- KNaSmNbO5 (P4/nmm): r2SCAN meta-GGA (remark: 4f moments left out) magnetization M 0.0 μB per atom
- Cs2VW3O12 (R-3m, rhombohedral): r2SCAN+U magnetization M 0.1 μB per atom
- PbCrTeO6 (C2): r2SCAN meta-GGA magnetization M 0.0 μB per atom
- LiCdAl3P4 (P-4m2, tetragonal): r2SCAN+rVV10 magnetization M 0.0 μB per atom
- HfFe4Ir (F-43m): r2SCAN meta-GGA magnetization M 1.8 μB per atom
- Fe8Sn2B3 (Pmmn): r2SCAN meta-GGA magnetization M 1.4 μB per atom
- Zr6FeZn5 (Immm, orthorhombic): r2SCAN meta-GGA magnetization M 0.0 μB per atom
- α-Sr2VO4 (I4/mmm): r2SCAN meta-GGA (remark: the magnetic order is undecided) magnetization M 0.1 μB per atom
- GaCrO3 (C2/m): HSEsol magnetization M 0.0 μB per atom
- VC10N2H8F3 (I222): r2SCAN+rVV10 magnetization M 0.0 μB per atom
- Mn2HfAl (Fm-3m, cubic): r2SCAN meta-GGA magnetization M 1.3 μB per atom
- GdReB2 (Pnma): r2SCAN+rVV10 magnetization M 1.7 μB per atom
- Mn3Si2Te6 (P-31c, trigonal): r2SCAN+rVV10 magnetization M 0.5 μB per atom
- TiGeO4 (P21/c, monoclinic): r2SCAN meta-GGA magnetization M 0.0 μB per atom
- Na2MnPa2Se6 (C2/m, monoclinic): r2SCAN+rVV10 magnetization M 0.0 μB per atom
- ZnNi4O5 (C2/m, monoclinic): r2SCAN+U magnetization M 0.0 μB per atom
- TlPuTeO6 (C2/m): r2SCAN meta-GGA magnetization M 0.0 μB per atom
- KLiS4 (C2/c, monoclinic): r2SCAN meta-GGA magnetization M 0.0 μB per atom
- double perovskite Bi2NiMnO6 (P21/c, monoclinic): r2SCAN+U magnetization M 0.5 μB per atom [observed: Bi2NiMnO6 (monoclinic double perovskite, C2): saturation moment per atom 0.41 μB (ceramic, 5 K, magnetic hysteresis loop)]
- Ti2WO6 (P-1, triclinic): r2SCAN+U magnetization M 0.0 μB per atom
- MgV3(SO4)6 (P1): r2SCAN+U magnetization M 0.1 μB per atom
- Co5Ge (P-3m1, trigonal): SCAN+rVV10 magnetization M 1.4 μB per atom
- C12H10CuN12 (P-1, triclinic), biaxial ε∥ = +1.5%, (001) plane: r2SCAN+D4 magnetization M 0.0 μB per atom
- ScSbS3 (R3m, rhombohedral): r2SCAN+D4 magnetization M 0.0 μB per atom
- CsCdAmTe3 (Cmcm, orthorhombic): r2SCAN+rVV10 magnetization M 1.0 μB per atom
- VPd3 (R-3m, rhombohedral): DFT (PBEsol) magnetization M 0.3 μB per atom
- Y3ReO7 (C2221, orthorhombic): r2SCAN meta-GGA magnetization M 0.0 μB per atom
- cinnabar HgTe (P3121, trigonal): r2SCAN+rVV10 magnetization M 0.0 μB per atom
- NiPtO3 (R-3): r2SCAN+U magnetization M 0.0 μB per atom
- NaCaMnV2(PO4)3 (C2/c, monoclinic): r2SCAN+U magnetization M 0.0 μB per atom
- Y6Rh2O (P21/c, monoclinic): r2SCAN meta-GGA magnetization M 0.1 μB per atom
- BeThN2 (P21, monoclinic): r2SCANh magnetization M 0.0 μB per atom